When ordered Sc0.25Al0.75N (P-43m) is calculated with r2SCANh (remark: doubtful: it includes the strain energy of another functional's geometry), the energy relative to the composition-weighted average of AlN and ScN in their F-43m forms is 92.65 meV/atom.